| crystal | symmetry | functional | Δa/a0 in percent at a ΔV/V0 of 1% | percent expansion of the c axis for 1% volume expansion |
|---|---|---|---|---|
| strontium vanadate fluorapatite (Sr5V3O12F) | - | r²SCAN | 0.39 | 0.23 |
| Nb3Au2 | I4/mmm | r²SCAN | 0.33 | 0.34 |
| Cu2Te2O5Cl2 | P-4 | r²SCAN | 0.46 | 0.08 |
| FeSi2 | P4/mmm | r²SCAN | 0.39 | 0.21 |